First-principles data

compound & symmetry & theory & result \\
\hline
In & I-43d & SevenNet-l3i5 (machine-learned potential) & conventional cell volume (12 atoms) 328.9 Å³ \\
AlGaSb2 & No. 115 & r²SCAN+rVV10 & conventional cell volume 115.3 Å³; number of formula units Z 1 \\
NaAgBaSe2 & No. 67 & GGA-PBEsol & conventional cell volume 517.3 Å³; number of atoms in the cell 20 \\
Ti & No. 225 & revPBE & conventional cell volume (4 atoms) 71.02 Å³ \\
IrMn & No. 51 & optPBE-vdW & conventional cell volume 52.64 Å³; number of formula units Z 2; volume per atom 13.16 Å³ \\
Al4Ga4TeSe7 & No. 156 & rVV10 & conventional cell volume (16 atoms) 422.2 Å³; volume per atom 26.39 Å³ \\
HfLa3Sb5 & No. 193 & r²SCAN+rVV10 & conventional cell volume (18 atoms) 509.4 Å³; volume per atom 28.30 Å³ \\
WSeTe & No. 187 & optB88-vdW & conventional cell volume (6 atoms) 142.4 Å³; volume per atom 23.73 Å³ \\
Ga2InLuO6 & No. 164 & SevenNet-l3i5 (machine-learned potential) & conventional cell volume (10 atoms) 120.6 Å³ \\
SnSiC2 & No. 115 & GGA-PBE & conventional cell volume (4 atoms) 53.15 Å³ \\
Zn2MgAgSe4 & No. 121 & r²SCAN+rVV10 & conventional cell volume 384.6 Å³; number of formula units Z 2; volume per atom 24.04 Å³ \\
Ga4InMgSe8 & No. 216 & HSE & conventional cell volume 1315 Å³; number of atoms in the cell 56 \\
A15 AlNb3 & - & r²SCAN & conventional cell volume (Z = 2) 139.3 Å³ \\
B4N3P & No. 187 & PBE+D3(BJ) & conventional cell volume (8 atoms) 85.61 Å³; volume per atom 10.70 Å³ \\
NbHfN2 & No. 187 & GGA-PBEsol & conventional cell volume 43.55 Å³; number of atoms in the cell 4 \\
PtPdLi2 & No. 187 & optB86b-vdW & conventional cell volume (Z = 1) 54.76 Å³; volume per atom 13.69 Å³ \\
La2CoSnO6 & P21/c & GGA-PBE & conventional cell volume (Z = 2) 268.0 Å³ \\
HfVF6 & Fm-3m & HSE & conventional cell volume (32 atoms) 543.1 Å³ \\
SiGe3 & No. 115 & DFT-LDA & conventional cell volume 84.77 Å³; number of formula units Z 1 \\
FeSc & No. 12 & r²SCAN & conventional cell volume 2647 Å³; number of atoms in the cell 156 \\
Ga3InN4 & No. 160 & PET-OMat-S+D3(BJ) (machine-learned potential) & conventional cell volume (hexagonal axes) 300.9 Å³; number of atoms in the cell 24 \\
PdSe & No. 194 & HSE & conventional cell volume (4 atoms) 72.36 Å³ \\
Pb5Mg2Se2Te5 & No. 160 & GGA-PBEsol & conventional cell volume (hexagonal axes, 42 atoms) 1618 Å³ \\
SnAuAg2 & No. 156 & GGA-PBEsol & conventional cell volume (Z = 1) 75.26 Å³ \\